Computed values

With r²SCAN+rVV10, we obtain for Ba8BiP4 [C2/m] a shortest Ba–P distance of 3.08 Å and a shortest Ba–Bi distance of 3.55 Å.
Calculations on Bi<sub>2</sub>AsSe<sub>2</sub> [C2/m] with PET-OMAD-S+D3(BJ) (machine-learned potential) yield a mean atomic volume of 25 Å^3/atom.
Calculations on PbTl<sub>6</sub>Cl<sub>8</sub> [R-3] with r²SCAN+rVV10 yield a shortest Pb–Cl distance of 2.87 Å and a shortest Tl–Cl distance of 3.10 Å.
With TM, we obtain for GaCrSe<sub>3</sub> [P2<sub>1</sub>/m] (nonmagnetic calculation) (remark: doubtful: it includes the strain energy of another functional's geometry) a total energy with respect to the ferromagnetically initialized calculation of 795.3 meV per Cr atom.
Calculations on PbZnK<sub>2</sub> [Cmcm] with r²SCAN yield an energy above the hull (EAH) of 2 meV/atom, an energy of cohesion of 1.72 eV per atom, a theoretical density of 4.00 g/cm3 and a formation energy E<sub>f</sub> calculated with spin–orbit coupling (SOC) of -0.230 eV per atom.
With r²SCAN, we obtain for calcium orthosilicate (Ca<sub>2</sub>SiO<sub>4</sub>) [C2] an energy spacing of the two uppermost valence bands of 0.23 eV.
Calculations on In<sub>2</sub>PtPdBa [P4/nmm] with r²SCAN yield a N(E<sub>F</sub>) including spin-orbit coupling of 0.57 per eV per atom.
Calculations on Nd2MoTe3O12 [Pnma] with r²SCAN+rVV10 yield a shortest Mo–O distance of 1.72 Å, a shortest Te–O distance of 1.84 Å and a shortest Nd–O distance of 2.33 Å.